Computed values

- Ag2Nb3AsS6 [Amm2]: r2SCAN colour CIELAB (L*) 68, colour CIELAB (a*) 2, colour CIELAB (b*) -6, colour CIELAB (C*) 6
- CuMg₂Pd [P4/mmm]: r2SCAN colour CIELAB (L*) 85, colour CIELAB (a*) 8, colour CIELAB (b*) 2, colour CIELAB (C*) 8
- Ba₂Pd₄Sb₃Sc [P4̄m2]: r2SCAN colour CIELAB (L*) 71, colour CIELAB (a*) -3, colour CIELAB (b*) 6, colour CIELAB (C*) 7
- Ir₃NiSn₄Sr₂ [P4̄m2]: r2SCAN colour CIELAB (L*) 79, colour CIELAB (a*) -2, colour CIELAB (b*) 7, colour CIELAB (C*) 7
- Y4InGaO [Cmcm]: r2SCAN colour CIELAB (L*) 74, colour CIELAB (a*) 4, colour CIELAB (b*) 5, colour CIELAB (C*) 6
- AuCa₃Pt₂ [Cmmm]: r2SCAN colour CIELAB (L*) 87, colour CIELAB (a*) -2, colour CIELAB (b*) 11, colour CIELAB (C*) 11
- CuIrY [Imma]: r2SCAN colour CIELAB (L*) 81, colour CIELAB (a*) -1, colour CIELAB (b*) 2, colour CIELAB (C*) 3
- PaAs2 [P4/nmm]: r2SCAN colour CIELAB (L*) 80, colour CIELAB (a*) -5, colour CIELAB (b*) 4, colour CIELAB (C*) 6
- In₄La [Imma]: r2SCAN colour CIELAB (L*) 87, colour CIELAB (a*) 0.00, colour CIELAB (b*) 4, colour CIELAB (C*) 4
- In₄La₃Ni₂ [C2/m]: r2SCAN colour CIELAB (L*) 79, colour CIELAB (a*) -2, colour CIELAB (b*) 2, colour CIELAB (C*) 3
- Al₂CuY [Cmcm]: r2SCAN colour CIELAB (L*) 72, colour CIELAB (a*) 0.00, colour CIELAB (b*) 0.00, colour CIELAB (C*) 0.00
- Al₃MgY₂ [P6₃/mmc]: r2SCAN colour CIELAB (L*) 80, colour CIELAB (a*) 0.00, colour CIELAB (b*) 1, colour CIELAB (C*) 1
- CrNiPtRh [Pmmm]: r2SCAN colour CIELAB (L*) 85, colour CIELAB (a*) 0.00, colour CIELAB (b*) -2, colour CIELAB (C*) 2
- AlB₄Y [Cmmm]: r2SCAN colour CIELAB (L*) 74, colour CIELAB (a*) 2, colour CIELAB (b*) 3, colour CIELAB (C*) 3
- CuSb₂Yb [P4/nmm]: r2SCAN colour CIELAB (L*) 70, colour CIELAB (a*) 15, colour CIELAB (b*) 8, colour CIELAB (C*) 17
- Al₄Cu₉La [I4/mcm]: r2SCAN colour CIELAB (L*) 80, colour CIELAB (a*) 2, colour CIELAB (b*) 0.00, colour CIELAB (C*) 2